DFT results

At the DFT-HSE06 level, tetragonal lanthanum ruthenium zinc boride (LaRuZnB₂) [I4̄m2, tetragonal] shows a density of states within about 0.2 eV of the Fermi energy of 0.514 states/eV per atom, a Hill-averaged shear modulus GH of 69.84 GPa, an E_Hill of 175.8 GPa, an elastic modulus C11 of 235.8 GPa, an elastic modulus C12 of 90.42 GPa and an elastic modulus C13 of 70.78 GPa.

According to rVV10, rhombohedral yttrium carbide (Y₅C) [R3̄m, rhombohedral] has a density of states within about 0.2 eV of the Fermi energy of 1.182 states/eV per atom, a Hill-averaged shear modulus GH of 23.84 GPa, an E_Hill of 61.62 GPa, an elastic modulus C11 of 101.5 GPa, an elastic modulus C12 of 37.34 GPa and an elastic modulus C13 of 18.74 GPa.

According to TM, orthorhombic intermetallic MoPt₂ [Immm, orthorhombic] (under 12 GPa) has a density of states within about 0.2 eV of the Fermi energy of 0.576 states/eV per atom and an average electron speed at the Fermi level of 5.628 10⁵ m/s.

At the v2-sregTM level, trigonal WTaSe₂Te₂ [P3m1, trigonal] (biaxially strained by -0.5% in the (0001) plane) shows a density of states within about 0.2 eV of the Fermi energy of 0.494 states/eV per atom.